Simulation summary

ZnCa3O4 (Imm2, No. 44) | MACE-MPA-0 (machine-learned potential) | volume of the unit cell 250.9 Å³ | number of formula units Z 2
GaAlSb2 (Ima2) | MACE-MPA-0 (machine-learned potential) | volume of the unit cell 955.3 Å³ | number of formula units Z 8
SnZn19CuGe19N40 (P1, No. 1) | r²SCAN | volume of the unit cell (80 atoms) 915.2 Å³
Ga4ZnAs4S (R3m, No. 160) | r²SCAN | volume of the unit cell (hexagonal axes) 666.3 Å³ | number of atoms in the cell 30
CaBiScSe4 (P2/m) | r2SCAN+rVV10 | volume of the unit cell 185.8 Å³ | number of formula units Z 1
Ba3Zn2Ga4 (P-6m2) | r²SCAN | volume of the unit cell 516.6 Å³ | number of atoms in the cell 18
HfGe3 (Pmma, No. 51) | r²SCAN | volume of the unit cell 1518 Å³ | number of atoms in the cell 80
Y3Ga5O12 (Ia-3d) | B3LYP | volume of the unit cell (160 atoms) 1899 Å³ | volume per atom 11.87 Å³
BaGeTeS (Pmn21, No. 31) | r²SCAN | volume of the unit cell (Z = 2) 243.0 Å³ | volume per atom 30.37 Å³
Al2GaB2N5 (Cm, No. 8) | GGA-PBEsol | volume of the unit cell (20 atoms) 172.7 Å³
Cu4Rh2La3 (C2/m, No. 12) | r²SCAN | volume of the unit cell 374.0 Å³ | number of atoms in the cell 18
ZnCd (Pm-3m, No. 221) | GGA-PBEsol | volume of the unit cell 35.93 Å³ | number of formula units Z 1
MoZrTa2Si2 (Fmm2) | PET-MAD-S 1.6 (machine-learned potential) | volume of the unit cell 391.3 Å³ | number of formula units Z 4 | volume per atom 16.30 Å³
AlHg7 (Fm-3m, No. 225) | PBEsol+D3(BJ)-ATM | volume of the unit cell 675.9 Å³ | number of atoms in the cell 32
NiCs2TeO6 (P-3m1, No. 164) | HSE | volume of the unit cell 186.0 Å³ | number of atoms in the cell 10
HfTi3Mn2 (P4/mmm) | PET-OMat-S (machine-learned potential) | volume of the unit cell 92.31 Å³ | number of formula units Z 1